Computed values

r2SCAN predicts that Al11Y (space group I4_1/amd) has a mean Bader basin volume (Y) of 17.9 Å³ and a mean Bader basin volume (Al) of 17.7 Å³. r2SCAN predicts that Cu5Si2 (space group Cmcm) has an interband ε2 (3 eV) of 11 and an interband ε2 (5 eV) of 7.4. r2SCAN+U gives VNb3Ra4O12 (space group Im-3m) a nearest neighbours (Nb–O) of 1.98 Å, a nearest neighbours (V–O) of 2.16 Å and a nearest neighbours (Ra–O) of 2.93 Å. PET-OMat-S (machine-learned potential) predicts that Al5Rh6Ti (space group Cmmm) has a volume of 14 Å³ per atom. r2SCAN+rVV10 predicts that InTe (space group C2/m) has a band centre from the valence band top (filled shells, Te 5p) of -2.42 eV. r2SCAN+rVV10 gives Bi2GaLiCs2 (space group Ibam) an energy above hull of 0.0 meV/atom, a cohesive energy of 2.41 eV/atom, a density of 5.81 g/cm³ and a formation energy with spin-orbit coupling of -0.516 eV/atom. PBEsol predicts that Bi2MgBa (space group I4/mmm) has a lowest optical phonon at the zone centre (negative if imaginary) of -49.76 cm⁻¹. r2SCAN+U+rVV10 gives PdMn3O8 (space group R-3m) (evaluated at temperature T = 600 K) a lattice thermal conductivity (a) of 51 W/(m K), a lattice thermal conductivity (b) of 51 W/(m K) and a lattice thermal conductivity (c) of 2.5 W/(m K). HSE06 predicts that dreyerite (VBiO4) has a static dielectric constant of 89. In experiments on VBiO4 (monoclinic scheelite), the static permittivity is 68 (ceramic, at microwave frequency). r2SCAN with HSE06 band edges predicts that a W-on-Ta substitution in sulvanite-type TaCu3S4 (space group P-43m) has a unpaired electrons (charge +1) of 0.00, a unpaired electrons (charge 0) of 1 and a unpaired electrons (charge -1) of 2. r2SCAN+rVV10 predicts that I-4 Zr3Te(110) on F-43m BeTe(110) has a shortest distance across of 2.58 Å and an interface dipole of -0.306 eV. r2SCAN predicts that Rh4AlSi3 (space group R3) has a phonon-limited resistivity at 300 K of 92 μΩ cm. r2SCAN predicts that YOF (space group Pnma) (evaluated at temperature T = 300 K) has a frequency below which heat is carried (50%) of 92 cm-1 and a frequency below which heat is carried (90%) of 367 cm-1. HSE06 gives LaPb2KSe4 (space group P2/m) a computed band gap of 1.9 eV. HSE06 gives CrAlF5 (space group Immm) a computed band gap of 3.4 eV. r2SCAN+rVV10 gives As2S3 (space group P6_3cm) a density of 3.19 g/cm³, an energy above competing phases of 26 meV/atom and a cohesive energy of 3.22 eV/atom. Experiment gives As2S3 (orpiment, P21/c) a density of 3.489 g/cm³. Experiment gives As2S3 (phase not stated) a cohesive energy of 3.32 eV per atom (heats of formation). Boltzmann equation in PET-MAD, on a structure that the potential relaxed and DFT didn't, with Cu's mass set to 23 gives AlCuO2 (space group R-3m) (temperature: 300, grain: 20, mass of: Cu, mass: 23.0) a share of the lattice thermal conductivity that is tunnelling between modes at 300 K by the Boltzmann equation in a learned potential, with one element's mass changed of 0.33 %, a share of the heat-carrying phonons' scattering that is by four-phonon collisions at 300 K by the Boltzmann equation in a learned potential, with one element's mass changed of 8.5 %, a free path beyond which half of the heat is carried at 300 K by the Boltzmann equation in a learned potential, with one element's mass changed of 58.6 nm, a lattice thermal conductivity along a at 300 K by the Boltzmann equation in a learned potential, with one element's mass changed of 54.94 W/(m K), a lattice thermal conductivity along b at 300 K by the Boltzmann equation in a learned potential, with one element's mass changed of 54.94 W/(m K) and a lattice thermal conductivity along c at 300 K by the Boltzmann equation in a learned potential, with one element's mass changed of 82.41 W/(m K). rVV10 gives HfSeH2 (space group R-3m) an electron effective mass of 0.47 electron masses. r2SCAN predicts that RuCsIO6 (space group P312) has a magnetic moment of 0.2 μB per atom. r2SCAN+D3(BJ) predicts that C4H6O2Te2 (space group P-1) has a volume of 13 Å³ per atom. M05-2X predicts that InAgMgTe3 (space group Cm) (same cell size and shape as MgAgGaTe3) has a computed band gap of 3.9 eV. r2SCAN+rVV10 gives amorphous SiAlOxNy (Si:Al = 69:31, O:N = 35:65) (remark: a learned potential made the glass) an electronic dielectric constant of 3.60 and a static dielectric constant of 8.41. PBEsol gives Si5C2Ge3 (space group Cm) a volume of 16 Å³ per atom. PBEsol predicts that CoPS (space group Pmn2_1) (under uniaxial strain of +2% in the [100] direction) has a lowest optical phonon at the zone centre (negative if imaginary) of 195.9 cm⁻¹. r2SCAN gives MnCoAl5 (space group P4/mmm) a unscreened plasma energy of free electrons of 5.16 eV, a least unscreened plasma energy over polarisations of 4.97 eV, a lowest plasmon of 17.20 eV, a plasmonic quality −ε1/ε2 at 633 nm of 0.03, a sunlight absorbed by an opaque piece of 43 % and a daylight through a 10 nm film of 24 %. r2SCAN predicts that Al9Pt2Mg (space group I4_1/amd) has a formation energy of -0.4 eV per atom. HSE06 + SOC gives conduction electrons in monoclinic Ga2Se3 a Seebeck coefficient at 300 K (doping 1e+18 per cm³) of -278 μV/K, a Seebeck coefficient at 300 K (doping 1e+19 per cm³) of -110 μV/K and a Seebeck coefficient at 300 K (doping 1e+20 per cm³) of -54 μV/K. r2SCAN+U predicts that Mn2SrBaO6 (space group P6_3/mmc) (evaluated at temperature T = 300 K) has a lattice thermal conductivity within one 100 nm grain (a) of 3.5 W/(m K), a lattice thermal conductivity within one 100 nm grain (b) of 3.5 W/(m K) and a lattice thermal conductivity within one 100 nm grain (c) of 4.3 W/(m K). r2SCAN gives Ti2Ba3O7 (space group I4/mmm) a density of 6.01 g/cm³. r2SCAN predicts that BaSrCuGeSi2 (space group Fmmm) has a resistivity at 300 K (a) of 54 μΩ cm, a resistivity at 300 K (b) of 120 μΩ cm and a resistivity at 300 K (c) of 53 μΩ cm. r2SCAN gives Li2ZnSiO4 (space group Pmn21) a bulk modulus of 103 GPa. r2SCAN+rVV10 gives Ge2H12Ga2N2 (space group P21/c) a volume of 12 Å³ per atom.